Calculated properties

Crystal	Symmetry	Case	Theory	Remark	Result	measured
TiN(001)/β-NaFeO2-structured MgSiN2(100)	-	-	r2SCAN+rVV10	-	spacing 2.14 Å	-
Hg3ZnTe4	R3m	-	DFT-r2SCAN	-	lowest optical phonon at the zone centre (negative if imaginary) 17.83 cm⁻¹	-
WC-type molybdenum mononitride	P-6m2, No. 187	-	DFT-r2SCAN	-	width of hyperbolic range 0.00 eV; mean interband ε2 from 800 to 2500 nm 28	-
Zn8Al15RhO32	R-3m, No. 166	-	r2SCANh	-	density 4.85 g/cm³; energy above competing phases -2 meV/atom	-
nickel monoxide (NiO)	Fm-3m, No. 225	-	AM05	-	spin moment of Ni 1.23 μB	ordered moment 1.93 μB (for Ni)
(0 0 1)-oriented tetragonal gadolinium niobate surface	-	terminated by 2 O, with GdNb beneath	DFT-r2SCAN	-	surface energy 0.96 J/m2	-
La2RhSn2	C2/m, No. 12	-	DFT-r2SCAN	-	reflectance (450 nm) 46 %; reflectance (550 nm) 48 %; reflectance (633 nm) 45 %; reflectance (650 nm) 45 %	-
GeP2Se6	R3, No. 146	-	DFT-HSE06	-	computed layer band gap 1.40 eV	-
HfCoPtZn	F-43m, No. 216	-	DFT-r2SCAN	-	sizes of spin moments (with spin-orbit coupling, Co) 1.58 μB	-
AgBi2Se3Cl	P21/m	Ag vacancy	r2SCAN+rVV10 with HSE06 band edges	further charges may be stable	transition level above valence band (+1/-1) 0.09 eV; transition level below conduction band (+1/-1) 1.01 eV	-
Ba3GaO	Pm-3m, No. 221	-	r2SCAN+rVV10	-	electrons per atom (filled shells, O 2p) 5.3; band centre from the Fermi level (filled shells, O 2p) -3.78 eV	-
AgTaF6	R-3	-	DFT-r2SCAN	-	bulk over shear modulus 2.08; longitudinal sound speed 1.87 km/s; transverse sound speed 1.01 km/s; mean sound speed 1.13 km/s; Debye temperature 133 K; minimum lattice thermal conductivity 0.34 W/(m K)	-
NaTlRuBr6	C2	-	r2SCAN+rVV10	-	energy above hull 71 meV/atom; cohesive energy 2.88 eV/atom; density 4.72 g/cm³; formation energy with spin-orbit coupling -0.744 eV/atom	-
NbW5	Cmmm, No. 65	-	DFT-r2SCAN	-	states at the Fermi level 0.35 per eV per atom	-
BaAgAu2Ga2	P-3m1, No. 164	-	DFT-r2SCAN	metallic, and in good metals electrons carry most of the heat	bulk over shear modulus 2.75; longitudinal sound speed 3.28 km/s; transverse sound speed 1.62 km/s; mean sound speed 1.82 km/s; Debye temperature 192 K; minimum lattice thermal conductivity 0.45 W/(m K)	-
MgRhPdSn	F-43m, No. 216	-	DFT-r2SCAN	-	absorption of a small sphere in water (400 to 700 nm) 25 μm²/μm³; absorption of a small sphere in water (700 to 1350 nm) 9.2 μm²/μm³	-